Simulation summary

SrMnSeO6 (P312)
functional: r2SCAN+U and HSE06
ε_s: 10.6

Be2PN3 (Cmc21), at 5 GPa
functional: r2SCAN
ε_s: 8.5

Co(O2)F2 (P2/c)
functional: r2SCAN+U+rVV10 and HSE06
ε_s: 3.2

CuAl2CrTi2S8 (Cm)
functional: r2SCAN+U and HSE06
ε_s: 12.2

AgNi2GaF8 (Cmmm)
functional: r2SCAN+U and HSE06
ε_s: 7.5

BiCu2AlSe4 (I-42m)
functional: r2SCAN and r2SCAN+rVV10
ε_s: 13.7

alpha-magnesium pyrophosphate
functional: r2SCAN
ε_s: 6.5
lab value: static permittivity 6.1 (α, ceramic, at microwave frequency)

Na3AlAsP (C2/m)
functional: r2SCAN+D3(BJ)-ATM
ε_s: 14.3

ordered Sr0.5Ca0.5AlSiO4F (C2)
functional: PBEsol
ε_s: 9.9

LaEr3S6 (P21/m)
functional: r2SCAN
ε_s: 15.8

NaMgAsO4 (I-4)
functional: PBEsol
ε_s: 5.1

potassium metagallate (I-42d)
functional: PBEsol
ε_s: 9.0